Simulation summary

Q: What does DFT-r2SCAN give for CoCu8 [I4/mmm]?
A: The unit-cell volume (Z = 2) is 207.3 Å³.

Task: estimate the rVV10 result for Sb [C2/m, monoclinic].
Answer: unit-cell volume (4 atoms) 133.0 Å³

Q: What does r2SCAN+rVV10 give for HgPtTeO6 [P-31c, trigonal]?
A: The unit-cell volume (18 atoms) is 230.8 Å³.

Task: estimate the DFT-PBEsol result for RhCu3 [I4/mmm, tetragonal].
Answer: unit-cell volume (Z = 2) 96.17 Å³